Calculated properties

Task: estimate the HSE06 result for PdNi [R-3m].
Answer: unit cell volume (hexagonal axes, 6 atoms) 80.66 Å³

Q: What does PBEsol give for the gallium hafnium nitride GaHf₁₁N₁₂ [R3m]?
A: The unit cell volume (hexagonal axes) is 827.3 Å³ and the number of formula units Z is 3.

Q: What does mBEEF give for NbTa₂Fe₃ intermetallic [P4/mmm]?
A: The unit cell volume (Z = 1) is 84.51 Å³.

Q: What does rev-vdW-DF2 give for the rhenium telluride ReTe₂ [P6̄m2]?
A: The unit cell volume is 313.4 Å³ and the number of atoms in the cell is 12.

Task: estimate the MACE-MPA-0 (machine-learned potential) result for FePt₂Ni intermetallic [Pmmm].
Answer: unit cell volume (Z = 1) 54.97 Å³

Task: estimate the MACE-MPA-0+D3(BJ) (machine-learned potential) result for SnSiO₄ [P2₁].
Answer: unit cell volume 177.1 Å³ and number of formula units Z 2

Task: estimate the r2SCAN result for SnGe₂SiO₈ [Imm2].
Answer: unit cell volume 231.3 Å³ and number of formula units Z 2

Q: What does LDA give for the potassium telluride KTe [Pbam]?
A: The unit cell volume (8 atoms) is 256.3 Å³.